Simulation summary

Calculations on monoclinic CeTaO4 in P21/c with r2SCAN+U yield a me* (3° from [001]) of 0.64 m0, a b-axis electron effective mass of 2.7 m0 and an electron eff. mass (3° off the (100) normal) of 4.0 m0.

With HSE06 + spin-orbit coupling, we obtain for electrons in colquiriite-type lithium strontium aluminum fluoride a Seebeck coefficient S at T = 600 K and doping concentration 1e+18 cm⁻³ of -511 μV/K, a Seebeck coefficient S at T = 600 K and doping concentration 1e+19 cm⁻³ of -315 μV/K and a Seebeck coefficient S at T = 600 K and doping concentration 1e+20 cm⁻³ of -140 μV/K.

With HSE06+D3, we obtain for H2As2ZrO6 in P-3m1 a theoretical minimum direct band gap of 6.126 eV.

Calculations on the (11-20) surface plane of LaPtSbO6 in P312 (d_slab = 7.9 Å) with r2SCAN+rVV10 yield a theoretical minimum direct band gap of 1.108 eV.

Calculations on MgHf2Ir3 in P4/mmm with MACE-MPA-0 (machine-learned potential) (remark: doubtful: it relaxed to a cell whose proportions differ from the given one's by over 8%) yield a volume of 16.9 Å3/atom.

Calculations on Y3AlTiS7 in P63 with r2SCAN yield an energy separation to the next valence band of the same spin of 0.00 eV.

Calculations on CuFeBr3Cl in P1 with r2SCAN+U+rVV10 yield a zz component of the Cu electric-field-gradient tensor in its principal axis system of -1.26 ×10²¹ V/m², an EFG asymmetry parameter η at the Cu site of 0.40, a magnitude of the Cu quadrupole coupling constant of 6.71 MHz, a frequency of the uppermost Cu NQR line of 3.44 MHz, a zz component of the Fe electric-field-gradient tensor in its principal axis system of 1.35 ×10²¹ V/m² and an EFG asymmetry parameter η at the Fe site of 0.35.

Calculations on the (010) surface plane of NbWMo4 in Cmm2 (d_slab = 11.2 Å) with r2SCAN yield an electronic DOS in a window of about ±0.2 eV centered on the Fermi energy of 0.656 states/eV per atom.

With r2SCAN, we obtain for YNi2Ge in Pnma a color coordinate L* of 80, a CIELAB a* of -1, a yellowness (b*) of 9 and a colour coordinate C* (CIELAB) of 9.

Calculations on CoRh5Pt6 in Immm with r2SCAN + spin-orbit coupling yield a MAE per unit volume of 3.38 MJ/m³, a magnetic anisotropy energy (MAE) of 3.6 meV per magnetic atom, a magnetocrystalline anisotropy field μ₀H_A of 17 T, a magnetic hardness parameter of 4.24, an upper limit of the energy product of 47 kJ/m³ and a magnetic polarization J (spin only) of 0.49 T.

With r2SCAN, we obtain for Ba2PtAu in P21/m a reflectance trough wavelength of 520 nm and a reflectance at the dip of 36 %.

Calculations on interstitial Te in MgCdTe2 in P-4m2 with HSE06 yield a (2+/+) thermodynamic transition level above the valence band edge of 0.19 eV, a (2+/+) thermodynamic transition level below the conduction band edge of 2.18 eV, a (+/0) thermodynamic transition level above the valence band edge of 0.31 eV and a donor ionization energy (+/0) of 2.06 eV.

Calculations on Ni2MnSbO6 in P1 with HSE06 yield a theoretical minimum direct energy gap of 2.54 eV and a theoretical SOC-corrected band gap of 2.44 eV.

Calculations on Li4Ni3Mn(PO4)4 in Pm with r2SCAN+U yield a conduction-band effective mass of 8.80 m0.

With HSE06 + spin-orbit coupling, we obtain for the In0.6875Al0.3125As/InAs0.6875P0.3125 heterojunction, strained to InP (001) a band offset CBM(second layer) − CBM(first layer) of -0.289 eV, a band offset VBM(first layer) − VBM(second layer) of -0.083 eV, a theoretical energy gap of the first layer of 1.003 eV and a theoretical energy gap of the second layer of 0.631 eV.

Calculations on Ag2FeSiS4 in Pc with r2SCAN and HSE06 yield a maximum longitudinal piezoelectric stress coefficient of 0.35 C m⁻², a longitudinal piezoelectric d constant maximised over direction of 6.8 pC/N, a max. piezo charge constant d (shear mode) of 10.9 pC/N, a magnitude of the hydrostatic piezoelectric coefficient dh of 1.2 pC/N, a maximum longitudinal piezoelectric voltage coefficient of 88.2 mV m/N and a (k_t²)_max of 1.5 %.